Ba2GeP2 [#14] / r2SCAN+rVV10 / magnetic moment per formula unit 0.00 μB